{"formula": "TlGeSe3", "sg": "Cc, No. 9", "xc": "r²SCAN", "unit cell volume (40 atoms) [Å³]": 1236, "volume per atom [Å³]": 30.90}
{"formula": "Cs2AgSbCl6 double perovskite", "sg": "Fm-3m", "xc": "PET-MAD-S 1.6+D3(BJ) (machine-learned potential)", "volume of the conventional unit cell (40 atoms) [Å³]": 1206}
{"formula": "Sr3PtAg3", "sg": "C2/m, No. 12", "xc": "r²SCAN", "unit-cell volume (28 atoms) [Å³]": 802.2}
{"formula": "Pd2CuHg", "sg": "I4/mmm", "xc": "r²SCAN", "conventional cell volume [Å³]": 123.3, "number of atoms in the cell": 8, "volume per atom [Å³]": 15.41}
{"formula": "In4AlPAs4", "sg": "I-4m2, No. 119", "xc": "HSE", "cell volume (20 atoms) [Å³]": 534.1}
{"formula": "HfZnBi", "sg": "I4/mmm", "xc": "HSE", "volume of the conventional unit cell (12 atoms) [Å³]": 270.6}
{"formula": "LiMgAlH6", "sg": "P42nm", "xc": "r²SCAN", "conventional cell volume (Z = 2) [Å³]": 159.5}
{"formula": "BaHgAsF", "sg": "P4/nmm, No. 129", "xc": "PBEsol+D3(BJ)", "cell volume (8 atoms) [Å³]": 170.3, "volume per atom [Å³]": 21.29}
{"formula": "Be2SeS", "sg": "P-4m2", "xc": "SevenNet-0 (machine-learned potential)", "volume of the unit cell [Å³]": 63.37, "number of formula units Z": 1, "volume per atom [Å³]": 15.84}
{"formula": "MnIrSn", "sg": "P4/nmm, No. 129", "xc": "r²SCAN", "cell volume (Z = 2) [Å³]": 110.1, "volume per atom [Å³]": 18.35}
{"formula": "Na2ScBiSe2S2", "sg": "P2/m, No. 10", "xc": "SevenNet-0+D3(BJ) (machine-learned potential)", "unit cell volume [Å³]": 182.3, "number of formula units Z": 1}
{"formula": "InGaAl2Sb4", "sg": "I-42m, No. 121", "xc": "GGA-PBE", "unit-cell volume (16 atoms) [Å³]": 502.8, "volume per atom [Å³]": 31.42}